With rVV10, we obtain for Hf₂PtS₃Se₃ (space group #8) a volume of the unit cell of 411.7 Å³, a number of formula units Z of 2 and a volume per atom of 22.87 Å³.

Calculations on Rb₂AgVSe₄ (space group #70) with DFT-PBE yield a unit cell volume (Z = 8) of 2091 Å³ and a volume per atom of 32.67 Å³.

Calculations on Ir₃WO₈ (space group #71) with DFT-r2SCAN yield a unit cell volume of 260.6 Å³, a number of formula units Z of 2 and a volume per atom of 10.86 Å³.

Calculations on Na₃AuI₂ (space group #139) with DFT (LDA) yield a cell volume V of 342.8 Å³ and a number of atoms in the cell of 12.

Calculations on In4PAs3 (space group I-42m) with DFT (LDA) yield a unit cell volume of 867.8 Å³ and a number of formula units Z of 4.

Calculations on CoNi3Ge3Sb (space group Pm) with DFT-r2SCAN yield a cell volume (8 atoms) of 113.2 Å³.

Calculations on Ca4Cd4SiGe3 (space group I4mm) with DFT-PBEsol yield a unit-cell volume of 549.1 Å³ and a number of formula units Z of 2.

Calculations on Bi₂CuInO₆ (space group #55) with r2SCAN+rVV10 yield a volume of the conventional unit cell (20 atoms) of 275.2 Å³.